Task: estimate the HSE12s result for orthorhombic NbCr3 (Immm).
Answer: density of states within about 0.2 eV of the Fermi energy 0.521 states/eV per atom and ⟨vF⟩ 5.494 10⁵ m/s

Task: estimate the r²SCAN result for monoclinic Bi2PdIrO8 (P2/m).
Answer: average QTAIM charge of Bi 2.22 e, average QTAIM charge of Pd 1.43 e, average QTAIM charge of Ir 2.05 e and average QTAIM charge of O -0.99 e

Task: estimate the r²SCAN result for AgRuTeO6 (P-31c).
Answer: average vibrational frequency of the silver atoms 90 cm⁻¹, average vibrational frequency of the ruthenium atoms 256 cm⁻¹, average vibrational frequency of the tellurium atoms 227 cm⁻¹ and average vibrational frequency of the oxygen atoms 444 cm⁻¹

Q: What does r²SCAN give for hexagonal Zr6CoAu2 (P-62m)?
A: The average QTAIM charge of Zr is 1.04 e, the average QTAIM charge of Co is -2.08 e and the average QTAIM charge of Au is -2.07 e.

Task: estimate the MS-B86bl result for tetragonal NbMoF6 (P4/mmm).
Answer: magnetic moment 0.12 μB per atom

Q: What does r2SCAN+rVV10 give for tantalum nitride (10-10) [P-6m2] deposited on magnesium orthosilicate (100) (remark: this method failed a lab check: work of separation)?
A: The work of separation (WoS) is 0.99 J m-2.

Task: estimate the r2SCAN with HSE06's shift result for a-HfO2-ZrO2-SiO2 (35 mol% ZrO2 and 16 mol% SiO2, balance HfO2) (remark: a learned potential made the glass).
Answer: calculated Tauc gap 5.330 eV and n at 633 nm 2.046

Q: What does r²SCAN give for orthorhombic Mn6Co5Al (Cmmm)?
A: The ΔEf is -0.20 eV per atom.

Task: estimate the r²SCAN result for hexagonal CaPtSb (P-6m2).
Answer: CIE L* 68, CIELAB a* (+ red, − green) -4, CIELAB b* (+ yellow, − blue) -1 and CIELAB chroma C* 4

Task: estimate the r²SCAN result for Ce6CrSi2S14 (P1).
Answer: energy above the hull (EAH) 0.0 meV/atom, cohesive energy (E_coh) 5.30 eV per atom and mass per unit volume 4.42 g/cm^3

Task: estimate the r²SCAN result for orthorhombic Y3Cu4Si4 (Immm).
Answer: Fermi-level DOS projected onto Y 4d orbitals (per eV per Y atom) 0.32, Fermi-level DOS projected onto Cu 3d orbitals (per eV per Cu atom) 0.083 and Fermi-level DOS projected onto Si 3p orbitals (per eV per Si atom) 0.17

Task: estimate the r²SCAN result for rhombohedral NaCa2C6S2 (R3m).
Answer: formation energy ΔEcp relative to the most competing phases 31 meV/atom and density of states at the Fermi energy 0.15 per eV per atom